DFT results

crystal	space group	method	result
tetragonal Ge$_2$PtRuY	I-4m2	r2SCAN meta-GGA	zz component of the Ge electric-field-gradient tensor in its principal axis system -4.89 ×10²¹ V/m²; EFG asymmetry parameter η at the Ge site 0.33; Ge quadrupolar coupling constant C$_Q$ (absolute value) 23.2 MHz; highest-frequency Ge NQR line 3.83 MHz
orthorhombic As$_2$InLiRb$_2$	Ibam	r2SCAN+rVV10	zz component of the Rb electric-field-gradient tensor in its principal axis system -1.33 ×10²¹ V/m²; EFG asymmetry parameter η at the Rb site 0.51; Rb quadrupolar coupling constant C$_Q$ (absolute value) 4.29 MHz; highest-frequency Rb NQR line 2.23 MHz; zz component of the Li electric-field-gradient tensor in its principal axis system 0.08 ×10²¹ V/m²; EFG asymmetry parameter η at the Li site 0.88
monoclinic CsO$_{19}$P$_5$Ti$_3$	Cm	r2SCAN meta-GGA	zz component of the Cs electric-field-gradient tensor in its principal axis system -7.09 ×10²¹ V/m²; EFG asymmetry parameter η at the Cs site 0.53; Cs quadrupolar coupling constant C$_Q$ (absolute value) 0.588 MHz; highest-frequency Cs NQR line 0.122 MHz
rhombohedral Ca$_2$In$_2$Mg$_2$Sr	R-3m	r2SCAN meta-GGA	zz component of the In electric-field-gradient tensor in its principal axis system 3.29 ×10²¹ V/m²; EFG asymmetry parameter η at the In site 0.00; In quadrupolar coupling constant C$_Q$ (absolute value) 61.4 MHz; highest-frequency In NQR line 10.2 MHz
orthorhombic C$_{10}$H$_{18}$AuClCuN$_4$O$_4$	C222$_1$	r2SCAN+rVV10	zz component of the Cu electric-field-gradient tensor in its principal axis system -8.45 ×10²¹ V/m²; EFG asymmetry parameter η at the Cu site 0.05; Cu quadrupolar coupling constant C$_Q$ (absolute value) 45.0 MHz; highest-frequency Cu NQR line 22.5 MHz; zz component of the Cl electric-field-gradient tensor in its principal axis system -0.23 ×10²¹ V/m²; EFG asymmetry parameter η at the Cl site 0.59
monoclinic AcBaF$_5$	C2/c	r2SCAN meta-GGA	zz component of the Ba electric-field-gradient tensor in its principal axis system 5.44 ×10²¹ V/m²; EFG asymmetry parameter η at the Ba site 0.87; Ba quadrupolar coupling constant C$_Q$ (absolute value) 31.0 MHz; highest-frequency Ba NQR line 17.4 MHz; zz component of the Ac electric-field-gradient tensor in its principal axis system 28.4 ×10²¹ V/m²; EFG asymmetry parameter η at the Ac site 0.00
orthorhombic In$_2$Ir$_2$RhSnY$_3$	Amm2	r2SCAN meta-GGA	zz component of the Rh electric-field-gradient tensor in its principal axis system 6.00 ×10²¹ V/m²; EFG asymmetry parameter η at the Rh site 0.17; zz component of the In electric-field-gradient tensor in its principal axis system -2.63 ×10²¹ V/m²; EFG asymmetry parameter η at the In site 0.24; In quadrupolar coupling constant C$_Q$ (absolute value) 49.1 MHz; highest-frequency In NQR line 8.14 MHz
rhombohedral At$_2$GeY$_2$	R-3m	r2SCAN+rVV10	zz component of the At electric-field-gradient tensor in its principal axis system 10.3 ×10²¹ V/m²; EFG asymmetry parameter η at the At site 0.00
monoclinic Ag$_2$IF·H$_2$O	P2$_1$	r2SCAN+rVV10	zz component of the O electric-field-gradient tensor in its principal axis system -9.16 ×10²¹ V/m²; EFG asymmetry parameter η at the O site 0.99; O quadrupolar coupling constant C$_Q$ (absolute value) 5.67 MHz; highest-frequency O NQR line 1.50 MHz; zz component of the I electric-field-gradient tensor in its principal axis system -24.7 ×10²¹ V/m²; EFG asymmetry parameter η at the I site 0.67
orthorhombic AlNi$_2$Pd$_5$	Pbam	r2SCAN meta-GGA	zz component of the Ni electric-field-gradient tensor in its principal axis system -5.72 ×10²¹ V/m²; EFG asymmetry parameter η at the Ni site 0.03; Ni quadrupolar coupling constant C$_Q$ (absolute value) 22.4 MHz; highest-frequency Ni NQR line 11.2 MHz; zz component of the Al electric-field-gradient tensor in its principal axis system 1.39 ×10²¹ V/m²; EFG asymmetry parameter η at the Al site 0.64
Rb3Mn2Cl9	C2/c	r2SCAN+U+rVV10	zz component of the Mn electric-field-gradient tensor in its principal axis system -4.52 ×10²¹ V/m²; EFG asymmetry parameter η at the Mn site 0.44; Mn quadrupolar coupling constant C$_Q$ (absolute value) 36.0 MHz; highest-frequency Mn NQR line 10.4 MHz
tetragonal BiLa$_4$Se$_3$	I4/mmm	r2SCAN+rVV10	zz component of the Bi electric-field-gradient tensor in its principal axis system 4.45 ×10²¹ V/m²; EFG asymmetry parameter η at the Bi site 0.00; Bi quadrupolar coupling constant C$_Q$ (absolute value) 45.4 MHz; highest-frequency Bi NQR line 7.57 MHz
tetragonal Fr$_4$HfS$_4$	I-42m	r2SCAN+rVV10	zz component of the S electric-field-gradient tensor in its principal axis system -0.21 ×10²¹ V/m²; EFG asymmetry parameter η at the S site 0.25; S quadrupolar coupling constant C$_Q$ (absolute value) 0.360 MHz; highest-frequency S NQR line 0.182 MHz
monoclinic C$_{11}$H$_{17}$NO	C2	r2SCAN+rVV10	zz component of the O electric-field-gradient tensor in its principal axis system 16.0 ×10²¹ V/m²; EFG asymmetry parameter η at the O site 0.93; O quadrupolar coupling constant C$_Q$ (absolute value) 9.92 MHz; highest-frequency O NQR line 2.65 MHz; zz component of the N electric-field-gradient tensor in its principal axis system -10.4 ×10²¹ V/m²; EFG asymmetry parameter η at the N site 0.02
SrIrGeSi2	I4mm	r2SCAN meta-GGA	zz component of the Sr electric-field-gradient tensor in its principal axis system 1.20 ×10²¹ V/m²; EFG asymmetry parameter η at the Sr site 0.00; Sr quadrupolar coupling constant C$_Q$ (absolute value) 8.84 MHz; highest-frequency Sr NQR line 1.47 MHz; zz component of the Ge electric-field-gradient tensor in its principal axis system -8.36 ×10²¹ V/m²; EFG asymmetry parameter η at the Ge site 0.00
triclinic C$_{10}$H$_8$BrNO$_2$	P-1	r2SCAN+rVV10	zz component of the N electric-field-gradient tensor in its principal axis system -6.53 ×10²¹ V/m²; EFG asymmetry parameter η at the N site 0.16; N quadrupolar coupling constant C$_Q$ (absolute value) 3.23 MHz; highest-frequency N NQR line 2.55 MHz; zz component of the Br electric-field-gradient tensor in its principal axis system 71.1 ×10²¹ V/m²; EFG asymmetry parameter η at the Br site 0.04